La2Fe2Ni15 [R-3m]
functional: DFT (r2SCAN)
net spin moment: 0.70 μB per atom

orthorhombic La₂FeIr₂ [Immm]
functional: DFT (r2SCAN)
net spin moment: 0.00 μB per atom

tetragonal Li₂CePuF₈ [I-4]
functional: r²SCAN+U
net spin moment: 0.50 μB per atom

CeMnInCl6 [P-31c]
functional: r²SCAN+U+rVV10
net spin moment: 0.67 μB per atom